Q: What does r2SCANh give for monoclinic Tl2Hg3Te4 [C2/c]?
A: The magnetic moment is 0.00 μB per formula unit.

Q: What does DFT-r2SCAN give for Rb24Pb7MnF48 [P-1]?
A: The magnetic moment is 0.00 μB per formula unit.

Q: What does DFT-r2SCAN give for rhombohedral ErSc3O6 [R3] (remark: 4f moments left out)?
A: The magnetic moment is 0.00 μB per formula unit.

Q: What does r2SCAN+rVV10 give for orthorhombic Ra6Pt2TlBi [Amm2]?
A: The magnetic moment is 0.00 μB per formula unit.

Task: estimate the r2SCAN+rVV10 result for cubic antiperovskite Mg3SbN.
Answer: magnetic moment 0.00 μB per formula unit

Task: estimate the DFT-PBEsol result for MgScTi4Co6 [I4/mmm] (remark: another spin order may be lower).
Answer: magnetic moment 1.89 μB per formula unit

Task: estimate the r2SCAN+rVV10 result for cubic Li3La3As4 [I-43d].
Answer: magnetic moment 0.00 μB per formula unit

Task: estimate the DFT-r2SCAN result for orthorhombic Ag2Cr3TaS8 [Pmna].
Answer: magnetic moment 0.00 μB per formula unit

Q: What does DFT-HSE06 give for orthorhombic Zn2TeO5 [Cmcm]?
A: The magnetic moment is 0.00 μB per formula unit.

Q: What does DFT-r2SCAN give for monoclinic La3Cu3Si [C2/m]?
A: The magnetic moment is 0.43 μB per formula unit.

Task: estimate the DFT-r2SCAN result for BaAg2SiTe4 [I-42m].
Answer: magnetic moment 0.00 μB per formula unit

Q: What does rVV10 give for C15 ZrCo2 [Fd-3m]?
A: The magnetic moment is 0.34 μB per formula unit.

Task: estimate the r2SCAN+U result for monoclinic Cs2WBrF6 [C2/m].
Answer: magnetic moment 1.0 μB per formula unit

Q: What does DFT-r2SCAN give for Au2Al3Pb [P4/nmm]?
A: The magnetic moment is 0.00 μB per formula unit.

Task: estimate the r2SCAN+rVV10 result for monoclinic InSn2Cl5 [P2_1/c].
Answer: magnetic moment 0.00 μB per formula unit

Q: What does DFT-PBE give for cubic BaSrMgReO6 [F-43m] (remark: another spin order may be lower)?
A: The magnetic moment is 0.97 μB per formula unit.